Computed values

We ran PBEsol on PbGeSi (space group P-1) and found that its DOS near EF (about ±0.4 eV) is 0.157 states/eV per atom and its Γ-point frequency of the computational cell's topmost phonon branch is 405.0 cm-1.
We ran HSE06 on ZrVC (space group I-42d) and found that its DOS near EF (about ±0.4 eV) is 0.411 states/eV per atom.
When MgZr4Se8 (space group C2/m) is calculated with MS0, the DOS near EF (about ±0.4 eV) is 0.390 states/eV per atom.
We ran SOGGA on ZrSc7As4 (space group I-42m) and found that its DOS near EF (about ±0.4 eV) is 0.768 states/eV per atom.
We ran MGGAC on Zr2Co2Pd (space group Immm) and found that its DOS near EF (about ±0.4 eV) is 0.831 states/eV per atom.
We ran rMS-RPBEl on TaWRu2Co4 (space group P4mm) and found that its DOS near EF (about ±0.4 eV) is 0.728 states/eV per atom.
We ran PBEsol on a copper substitutional on nickel in SrNi2Al9 (space group P6/mmm) (1-in-12 replacement) and found that its DOS near EF (about ±0.4 eV) is 0.357 states/eV per atom.
We ran r2SCAN on lithium superoxide (space group Pa-3) and found that its DOS near EF (about ±0.4 eV) is 1.222 states/eV per atom.
We ran r2SCAN on a cadmium substitutional on magnesium in SrMg4Y3 (space group P4/mmm) (1-in-16 replacement) and found that its DOS near EF (about ±0.4 eV) is 0.910 states/eV per atom.
When NiAgIn4 (space group P4/mbm) (SL with (m, n) = (2, 2)) is calculated with vdW-DF3-opt1, the DOS near EF (about ±0.4 eV) is 0.429 states/eV per atom.
We ran SCAN on Bi8O8Te3S (space group P4/mmm) and found that its DOS near EF (about ±0.4 eV) is 0.035 states/eV per atom.
We ran r2SCAN+D3(BJ)-ATM+SOC on a neutral Sb vacancy in AuInSb (space group F-43m) (48-atom cell) and found that its DOS near EF (about ±0.4 eV) is 0.449 states/eV per atom.
When a neutral barium vacancy in Ba2SrAg6 (space group P-31m) (27-atom supercell) is calculated with HSE06, the DOS near EF (about ±0.4 eV) is 0.322 states/eV per atom.
We ran r2SCAN+SOC on a gallium substitutional on aluminum in La2PtAl (space group R3m) (1-in-8 replacement) and found that its DOS near EF (about ±0.4 eV) is 0.707 states/eV per atom.
When K2EuCdBiSb (space group I212121) is calculated with PBEsol, the DOS near EF (about ±0.4 eV) is 1.471 states/eV per atom, the spin polarisation in the vicinity of the Fermi level is 96.17 % and the maximum spin magnetic moment on a single atom is 6.812 μB.
We ran r2SCAN+SOC on a neutral tantalum vacancy in HfZr2TaN4 (space group P3m1) (32-atom supercell) and found that its DOS near EF (about ±0.4 eV) is 0.299 states/eV per atom.
When a titanium substitutional on cobalt in CaF2-type cobalt disilicide (1-in-8 replacement) is calculated with PBEsol, the DOS near EF (about ±0.4 eV) is 0.307 states/eV per atom.
We ran LDA on Hf3MnIr2 (space group P4/mmm) and found that its DOS near EF (about ±0.4 eV) is 0.575 states/eV per atom.
We ran HSE06 on a copper substitutional on iron in Mn2FeCo (space group Pmm2) (1-in-8 replacement) and found that its DOS near EF (about ±0.4 eV) is 0.688 states/eV per atom.
When Pd3Ge (space group Pmmn) is calculated with WC, the DOS near EF (about ±0.4 eV) is 0.487 states/eV per atom.
We ran rev-vdW-DF2 on a neutral germanium vacancy (next to 3 Hf and 6 Ti) in HfTiGe (space group P31m) (27-atom supercell) and found that its DOS near EF (about ±0.4 eV) is 0.754 states/eV per atom.
When a neutral iron vacancy (site 3 of 3) in Fe5Rh (space group P-3m1) (36-atom supercell) is calculated with MS0, the DOS near EF (about ±0.4 eV) is 0.704 states/eV per atom, the spin polarisation in the vicinity of the Fermi level is -8.01 %, the M_tot per cell is 83.06 μB and the maximum spin magnetic moment on a single atom is 2.857 μB.
We ran PBEsol on PdAuCuIn (space group F222) and found that its DOS near EF (about ±0.4 eV) is 0.344 states/eV per atom and its Γ-point frequency of the computational cell's topmost phonon branch is 197.3 cm-1.
When VTe5 (space group Cmcm) is calculated with r2SCAN+D3(BJ), the DOS near EF (about ±0.4 eV) is 0.257 states/eV per atom and the maximum spin magnetic moment on a single atom is 1.605 μB.
We ran PBEsol on BaCu6As2 (space group P4/mmm) and found that its DOS near EF (about ±0.4 eV) is 0.313 states/eV per atom.
We ran HSE06 on Ta4FeP (space group P4/mcc) and found that its DOS near EF (about ±0.4 eV) is 0.512 states/eV per atom.
When Nb2PN (space group P63/mmc) is calculated with PBEsol, the DOS near EF (about ±0.4 eV) is 0.548 states/eV per atom.
We ran MVS on a neutral nickel vacancy (site 2 of 2) in MgNi2AsO6 (space group R3) (40-atom supercell) and found that its DOS near EF (about ±0.4 eV) is 0.151 states/eV per atom, its spin polarisation in the vicinity of the Fermi level is 90.46 %, its M_tot per cell is 7.999 μB and its maximum spin magnetic moment on a single atom is 1.510 μB.
We ran HISS on InNi8CuSn2 (space group P3m1) (lattice parameters set to PdNi8CuSn2 values) and found that its DOS near EF (about ±0.4 eV) is 0.373 states/eV per atom.
When Ca2Ag2Al5Ga (space group Amm2) is calculated with r2SCAN, the DOS near EF (about ±0.4 eV) is 0.323 states/eV per atom and the ΔH_mix relative to CaAgGa3 (I4mm) and CaAgAl3 (I4mm) is -30.15 meV atom⁻¹.
We ran PBEsol on PdAu (space group R-3m) (SL with (m, n) = (4, 4)) and found that its DOS near EF (about ±0.4 eV) is 0.840 states/eV per atom.
We ran r2SCAN on an aluminum substitutional on zinc (4-fold site) in ThZn4 (space group I4/mmm) (1-in-20 replacement) and found that its DOS near EF (about ±0.4 eV) is 0.466 states/eV per atom.